{"formula": "Na2Ti2As2O", "sg": "I4/mmm", "xc": "revPBE", "remark": "in its own antiferromagnetic order", "magnetic moment per formula unit [μB]": 0.00}
{"formula": "Cs2Po", "sg": "P42/mnm", "xc": "r2SCAN+rVV10", "magnetic moment [μB/formula unit]": 0.00}
{"formula": "Ga7ScMg8Ag16F56", "sg": "C2/m", "xc": "r2SCAN", "total spin moment per formula unit [μB]": 0.00}
{"formula": "RhSeSO8", "sg": "Cm", "xc": "SCAN+rVV10", "remark": "another spin order may be lower", "magnetic moment per formula unit [μB]": 1.00}
{"formula": "LT-CoLiO2", "xc": "PBE", "magnetic moment [μB per formula unit]": 0.00}
{"formula": "VMg2I6", "sg": "P-31m", "xc": "r2SCAN+U+rVV10", "total spin moment per formula unit [μB]": 0.00}
{"formula": "Co2SiO4", "sg": "Fd-3m", "xc": "PBEsol", "net moment [μB/formula unit]": 6.00}
{"formula": "Cu2Sr3S2F4", "sg": "R-3m", "xc": "r2SCAN", "total spin moment [μB per formula unit]": 0.00}
{"formula": "SnMn", "sg": "P213", "xc": "LDA", "remark": "another spin order may be lower", "magnetic moment per formula unit [μB]": 2.40}
{"formula": "Fe5B2S", "sg": "I4/mcm", "xc": "r2SCAN", "magnetic moment per formula unit [μB]": 11.88}
{"formula": "Cu2CrO5", "sg": "C2/c", "xc": "HSE06", "total magnetic moment per formula unit [μB]": 0.00}
{"formula": "EuZn(OH)4·H2O", "sg": "P-1", "xc": "r2SCAN", "magnetic moment [μB per formula unit]": 6.93}
{"formula": "CuMn2O3", "sg": "Cm", "xc": "HSE06", "total magnetic moment per formula unit [μB]": 0.00}
{"formula": "TeI2Br", "sg": "C2/m", "xc": "optB86b-vdW", "magnetic moment per formula unit [μB]": 0.00}
{"formula": "In4AuLi", "sg": "I4/mcm", "xc": "r2SCAN", "magnetic moment [μB per formula unit]": 0.00}
{"formula": "Mn2Co12P7", "sg": "P21/m", "xc": "r2SCAN", "total magnetic moment [μB per formula unit]": 12.69}